Calculated properties

With r2SCAN+rVV10, we obtain for ScCr2Te4 (C2/m) an elastic constant (C11) of 87.9 GPa, an elastic constant (C12) of 33.7 GPa, an elastic constant (C13) of 29.6 GPa, an elastic constant (C22) of 93.2 GPa, an elastic constant (C23) of 34.7 GPa and an elastic constant (C33) of 98.8 GPa.
With r2SCAN+rVV10 and r2SCAN, we obtain for defect chalcopyrite Ga2CdTe4 an elastic constant (C11) of 48.6 GPa, an elastic constant (C12) of 20.9 GPa, an elastic constant (C13) of 28.3 GPa, an elastic constant (C33) of 49.3 GPa, an elastic constant (C44) of 27.0 GPa and an elastic constant (C66) of 22.5 GPa.
Calculations on CuC2O2N2H10Cl2 (P-1) with r2SCAN+rVV10 yield an elastic constant (C45) of 0.2 GPa, an elastic constant (C46) of -6.1 GPa and an elastic constant (C56) of -0.9 GPa.
With r2SCAN, we obtain for Ag3Ga (Imm2) an elastic constant (C11) of 122 GPa, an elastic constant (C12) of 81.5 GPa, an elastic constant (C13) of 87.4 GPa, an elastic constant (C22) of 158 GPa, an elastic constant (C23) of 67.0 GPa and an elastic constant (C33) of 132 GPa.